Computed values

formula; symmetry; theory; n(Bi 6p) per atom summed over filled states; mean energy of the filled bismuth 6p states measured from the Fermi level [eV]
intermetallic Hf6ZnBi2; P-62m; DFT (r2SCAN); 3.6; -3.85